Calculated properties

Cs2Zn3S4 [Ibam] / hybrid DFT (HSE06) / cell volume 945.0 Å³ / number of formula units Z 4
N4TiY3 [Pm-3m] / DFT-PBEsol / unit-cell volume (8 atoms) 104.4 Å³ / volume per atom 13.05 Å³
LaPd3B2 [P6/mmm] / DFT (r2SCAN) / unit-cell volume 87.00 Å³ / number of formula units Z 1
Fe3Al [Fm-3m] / DFT-PBEsol / unit cell volume 181.5 Å³ / number of formula units Z 4
GaAs (gallium(III) arsenide) / r²SCAN+rVV10 / volume of the unit cell (8 atoms) 180.3 Å³ / volume per atom 22.54 Å³
Br6CdCs2Sr [P-3m1] / DFT (r2SCAN) / volume of the conventional unit cell (Z = 1) 391.9 Å³
V3MoC4 [Pm-3m] / DFT-PBE / conventional cell volume 75.04 Å³ / number of atoms in the cell 8
Na2PbO2 (sodium plumbite) [Cmcm] / HSEsol / conventional cell volume 322.8 Å³ / number of atoms in the cell 20
NaSe4SiY [P21] / r²SCAN+rVV10 / cell volume V (14 atoms) 352.4 Å³
CaGaRu [P4/nmm] / DFT (r2SCAN) / cell volume V 128.5 Å³ / number of atoms in the cell 6 / volume per atom 21.42 Å³
Cl24Ge4PdRb6 [C2/m] / r²SCAN+rVV10 / unit cell volume (70 atoms) 2007 Å³
Cs2PuO2Cl4 (cesium plutonyl chloride) [C2/m] / r²SCAN+U / volume of the conventional unit cell 539.3 Å³ / number of atoms in the cell 18 / volume per atom 29.96 Å³
Ba6Ti5OS15 [C2221] / DFT (r2SCAN) / unit cell volume 2539 Å³ / number of formula units Z 4
AgF (silver monofluoride) [P63/mmc] / DFT-PBEsol / volume of the conventional unit cell 54.20 Å³ / number of atoms in the cell 4
Al2BMn3 [P4132] / DFT (r2SCAN) / unit cell volume 289.2 Å³ / number of formula units Z 4
Pd2Ag5Ga [Pbam] / DFT (r2SCAN) / unit-cell volume 261.1 Å³ / number of formula units Z 2
AsCa2HgN [P4/mmm] / DFT-PBEsol / unit-cell volume (5 atoms) 99.31 Å³ / volume per atom 19.86 Å³
MgLu2HfO6 [R-3] / r²SCAN+D3(BJ)-ATM / unit cell volume (hexagonal axes) 371.0 Å³ / number of formula units Z 3
SiC (silicon carbide) [Pmm2] / DFT-PBE / conventional cell volume 85.90 Å³ / number of atoms in the cell 8 / volume per atom 10.74 Å³
Ag2GeMgTe4 [I-4] / DFT (r2SCAN) / unit-cell volume 511.2 Å³ / number of formula units Z 2
La4CSeS2 [P2/m] / DFT-PBEsol / unit cell volume (8 atoms) 194.9 Å³
SeTe2Ti3 [C2/m] / rev-vdW-DF2 (remark: doubtful: it relaxed to a cell whose proportions differ from the given one's by over 8%) / unit cell volume (24 atoms) 510.0 Å³ / volume per atom 21.25 Å³
Pt7Ag4 [C2/m] / DFT (r2SCAN) / unit cell volume (22 atoms) 349.7 Å³ / volume per atom 15.90 Å³
Cs3SbAsBr9 [P3m1] / DFT-PBE / volume of the unit cell (Z = 1) 547.5 Å³